Calculated properties

At the r²SCAN level, Ti2InC (space group P63/mmc) shows a conventional cell volume of 120.1 Å³ and a number of formula units Z of 2. According to r²SCAN+rVV10, CuKI2 (space group I4/mcm, No. 140) has a volume of the conventional unit cell of 493.6 Å³, a number of formula units Z of 4 and a volume per atom of 30.85 Å³.